Computed values

* RbKCaSnO4 (P2/m): r2SCAN unit cell volume (8 atoms) 122.7 Å³
* rock-salt HfC (Fm-3m): PBE volume of the conventional unit cell (8 atoms) 100.7 Å³
* PbZn26S27 (F-43m): r2SCAN unit cell volume 4331 Å³, number of formula units Z 4
* LiPbIrH6 (F-43m): LDA cell volume (Z = 4) 367.3 Å³
* La2Ni2Ge (Immm): r2SCAN conventional cell volume 201.9 Å³, number of atoms in the cell 10, volume per atom 20.19 Å³
* MgSiS3 (R-3): r2SCAN+D3(BJ)-ATM cell volume V (hexagonal axes, Z = 6) 527.9 Å³
* AcGaAs2 (Pnma): HSE06 cell volume V (Z = 4) 433.0 Å³
* fcc lithium: LDA unit cell volume 73.78 Å³, number of atoms in the cell 4
* K2CuCl4 (I4/mmm): r2SCAN conventional cell volume 408.8 Å³, number of formula units Z 2, volume per atom 29.20 Å³
* Cd3S2Se (P3m1): PET-OMAD-S (machine-learned potential) cell volume V 310.1 Å³, number of atoms in the cell 12, volume per atom 25.84 Å³
* half-Heusler ScRhTe: optB86b-vdW unit cell volume (12 atoms) 246.6 Å³
* NbWIr6 (P-6m2): HISS+SOC unit cell volume 114.2 Å³, number of formula units Z 1
* BaYSbS (P4/nmm): r2SCAN+rVV10 unit-cell volume (Z = 2) 247.0 Å³
* SrMg3SiN4 (I4_1/a): HSE06+D3 cell volume V (144 atoms) 1724 Å³
* β-tin (I4_1/amd): MACE-MPA-0 (machine-learned potential) unit cell volume 113.7 Å³, number of atoms in the cell 4
* HfMg (P-6m2): PET-OMat-S (machine-learned potential) volume of the unit cell 44.09 Å³, number of atoms in the cell 2